Simulation summary

Within PBEsol, BeCdSe2 (C2) is found to have a unit cell volume (8 atoms) of 175.6 Å³.
K₂Sn₂S₅ (No. 15) was studied in optB86b-vdW, where its unit cell volume equals 946.4 Å³, its number of formula units Z equals 4 and its volume per atom equals 26.29 Å³.
Within PET-OMat-S+D3(BJ) (machine-learned potential), Na2ZnSi2O6 (Fdd2) is found to have a unit cell volume of 1133 Å³ and a number of atoms in the cell of 88.
In₆P₄SbAs (No. 8) was studied in PBEsol, where its unit cell volume (24 atoms) equals 653.6 Å³.
AcOBr (No. 129) was studied in r2SCAN+rVV10, where its unit cell volume equals 138.1 Å³ and its number of formula units Z equals 2.
SiC (No. 166) was studied in GFN1-xTB (tight binding), where its unit cell volume (hexagonal axes) equals 139.9 Å³, its number of formula units Z equals 6 and its volume per atom equals 11.66 Å³.
Within r2SCAN+rVV10, CoNi₃Si₄ (No. 146) is found to have a unit cell volume (hexagonal axes) of 260.0 Å³, a number of atoms in the cell of 24 and a volume per atom of 10.83 Å³.
Cd2SnGeAs4 (I-4) was studied in rSCAN, where its unit cell volume equals 427.9 Å³ and its number of atoms in the cell equals 16.
Li2Mn2O7 (C2/c) was studied in r2SCAN+rVV10, where its unit cell volume equals 546.5 Å³ and its number of atoms in the cell equals 44.
NbWS3Se (P3m1) was studied in GFN1-xTB (tight binding), where its unit cell volume equals 102.7 Å³ and its number of formula units Z equals 1.
Within HSE06, Pt₄Mg₅Ga (No. 12) is found to have a unit cell volume of 361.9 Å³ and a number of atoms in the cell of 20.
Within PBEsol, TaNb2C3 (P4/nmm) is found to have a unit cell volume (12 atoms) of 131.9 Å³ and a volume per atom of 10.99 Å³.